Computed values

When Ca2Au2Sb (Immm) is calculated with r2SCAN+rVV10, the imaginary part of the dielectric constant due to interband transitions at 0.5 eV is 9.4, the imaginary part of the dielectric constant due to interband transitions at 0.75 eV is 10, the imaginary part of the dielectric constant due to interband transitions at 1 eV is 15, the imaginary part of the dielectric constant due to interband transitions at 1.25 eV is 14, the imaginary part of the dielectric constant due to interband transitions at 1.5 eV is 17 and the imaginary part of the dielectric constant due to interband transitions at 2 eV is 18. We ran r2SCAN on trigonal Sc-Cu-Ag-Sn compound Sc$_2$CuAgSn$_2$ (P3m1) and found that its imaginary part of the dielectric constant due to interband transitions at 3 eV is 14 and its imaginary part of the dielectric constant due to interband transitions at 5 eV is 8.8. When orthorhombic Mg-Pd-Pt compound MgPd$_4$Pt (Cmmm) is calculated with r2SCAN, the imaginary part of the dielectric constant due to interband transitions at 0.5 eV is 107, the imaginary part of the dielectric constant due to interband transitions at 0.75 eV is 68, the imaginary part of the dielectric constant due to interband transitions at 1 eV is 54, the imaginary part of the dielectric constant due to interband transitions at 1.25 eV is 44, the imaginary part of the dielectric constant due to interband transitions at 1.5 eV is 32 and the imaginary part of the dielectric constant due to interband transitions at 2 eV is 19. When rhombohedral Sc-Ir-Pd-Ag compound Sc$_4$IrPd$_2$Ag (R$\bar{3}$m) is calculated with r2SCAN, the imaginary part of the dielectric constant due to interband transitions at 3 eV is 5.4 and the imaginary part of the dielectric constant due to interband transitions at 5 eV is 11.